tetragonal Sc5Mg2Rh2Cu (P4/mbm) by r²SCAN → V/N 20.3 A^3/atom
1T-PdS2 by r²SCAN+rVV10 → minimum optical phonon frequency ω_min at the Γ point (imaginary modes negative) 258.3 cm^-1
tetragonal Al2BiSb (I-42d), point defect Bi_i by r²SCAN+rVV10 with HSE06 band edges (remark: further charges may be stable) → zero-phonon line for hole capture in charge state -1 0.74 eV, lattice reorganization energy λ (h⁺ capture, initial q = -1) 0.14 eV, avg. phonon energy (h⁺ capture at q = -1) 23 meV, Huang–Rhys factor S (lower bound, hole capture, q = -1) 6.3, crossing-point barrier for nonradiative multiphonon hole capture by the center in charge state -1 0.61 eV, PL peak position for radiative hole capture by the -1 charge state 0.59 eV
tetragonal Ra2FeWO6 (I4/mmm) by r²SCAN+U → formation enthalpy -2.59 eV atom⁻¹
InGaB2N4 (I-42m), -1.6% uniaxial strain along [001] by PET-OMat-S (machine-learned potential) → strain energy 2.557 meV/atom, longitudinal stress in uniaxial tension (+) or compression (−) -5.189 GPa
orthorhombic PtPdAg4 (Pmmm) by LDA → formation enthalpy -0.01 eV atom⁻¹
tetragonal Mn6AlSi (P4/mmm) by r²SCAN → shear modulus G 87.3 GPa, Young's modulus (Y) 213 GPa, Poisson's ratio 0.22, ρ 6.30 g/cm3, modulus of hydrostatic compression 125 GPa, universal anisotropic index 0.87
Heusler Rh2MnSn (Fm-3m), neutral Mn vacancy, Mn-rich by r²SCAN → unrelaxed formation energy E_f 1.64 eV, total magnetic moment change ΔM -6.7 μ_B
monoclinic ordered Zn0.375Cd0.625Se0.5Te0.5 (Cm) by LDA → calculated band gap Eg 0.00 eV
rock-salt CaO (Fm-3m) by PBEsol, Reuss's bound at 300 K, on the crystal relaxed again in that → bulk modulus K 109 GPa; vs measured: bulk modulus = 105.9 GPa (lime, adiabatic, ultrasonic)
film of SiO2 (100) (P41212) on AlP (110) (F-43m) by r²SCAN+rVV10 → closest atomic contact across the interface 1.74 Å
triclinic Ca4Be3(SeO4)F12 (P1) by r²SCAN+U, scaled to measurement → r²SCAN+U emission energy Eem of Mn²⁺ 2.31 eV
orthorhombic Y6Rh5Pt (Cmmm) by r²SCAN → ⟨V_Bader⟩(Y) 14.5 Å3, ⟨V_Bader⟩(Rh) 25.4 Å3, ⟨V_Bader⟩(Pt) 27.6 Å3
Mg3MoN3 (Cmcm) by GGA-PBEsol → V/N 11.5 A^3/atom
trigonal GaSiAsSe (P3m1), 600 K by r²SCAN+rVV10 → upper cut-off frequency enclosing 50% of the integrated spectral thermal conductivity κ(ω) for 100 nm grains 75 cm^-1, upper cut-off frequency enclosing 90% of the integrated spectral thermal conductivity κ(ω) for 100 nm grains 133 cm^-1
tetragonal ZrPtO4 (I41md) by GGA-PBEsol → minimum optical phonon frequency ω_min at the Γ point (imaginary modes negative) 91.10 cm^-1
Sc3Ni6Al2 (Im-3m) by r²SCAN → maximum phonon energy 48 meV
monoclinic BaPdBr5 (C2/c) by r²SCAN+rVV10 → CIELAB lightness L* 62, CIELAB a* -10, CIE 1976 b* coordinate 29, C* value in CIELAB color space 31
monoclinic HfTeO5 (C2/c), 600 K by r²SCAN → median velocity of phonons carrying heat along the worst-conducting direction 2.2 km/s, κ-weighted median phonon lifetime for transport along the least conductive direction 3.4 ps
cubic ordered FrBa0.5Sr0.5F3 (Fm-3m), (111) biaxial strain, ε = +2% by r²SCAN (remark: without LO-TO splitting) → highest Γ-point phonon frequency 418 cm^-1
cubic ordered Cd0.75Zn0.25S (P-43m), point defect In_Cd by HSE → donor level (+1/0) above Ev 2.30 eV, donor level (+1/0) below Ec 0.03 eV
monoclinic K2HgAuCl6 (C2/m) by r²SCAN+rVV10 → VB1–VB2 splitting in the spin channel of the VBM 1.52 eV
tetragonal Ba2PdPt3Ge4 (P-4m2) by r²SCAN → electronic density of states N(EF) with SO coupling 0.47 per eV per atom
trigonal Sn2GeTe3 (P31) by perturbation theory (r²SCAN) → high-frequency dielectric constant used as input to AMSET 31.6
rhombohedral Mn3CoSi4 (R3) by GGA-PBEsol → mean density of states in a window of roughly ±0.4 eV centred on EF 0.814 states/eV per atom, spin polarization near EF -4.88 %, maximum local spin moment 0.512 μ_B
TaB2 (Pmmn) by MACE-MPA-0 (machine-learned potential) (remark: without LO-TO splitting) → highest Γ-point phonon frequency 613 cm^-1
cubic HfCoRhAl (F-43m) by r²SCAN → PDOS(EF) of hafnium 5d orbitals per eV per atom of Hf 0.30, PDOS(EF) of cobalt 3d orbitals per eV per atom of Co 0.22, PDOS(EF) of rhodium 4d orbitals per eV per atom of Rh 0.27, PDOS(EF) of aluminum 3p orbitals per eV per atom of Al 0.21
orthorhombic Ca2GeN (Cmcm) by r²SCAN → nearest-neighbour Ca–N distance 2.37 Å, smallest germanium–germanium separation d_min 2.79 Å
Ba5Ga2Bi (I4/mcm) by r²SCAN → electron population outside the atomic regions per formula unit 0.10
tetragonal ordered SrPt2In1.5Ga0.5 (P-4m2) by r²SCAN → intraband plasma frequency 4.47 eV, square root of the mean-square Fermi velocity 6.26 ×10⁵ m/s, ρλ 16.4 ×10⁻¹⁶ Ω m², smallest intraband plasma frequency 3.07 eV, largest principal plasma frequency 5.02 eV, resistivity × MFP along the best axis 12.9 ×10⁻¹⁶ Ω m²
K4YNp3Se8 (R-3m) by r²SCAN+rVV10 → Np atomic magnetic moment μ(Np) 3.75 μ_B
tetragonal RaLa2Mn2O7 (I4/mmm) by r²SCAN+U → calculated Eg (insulating spin channel) 3.39 eV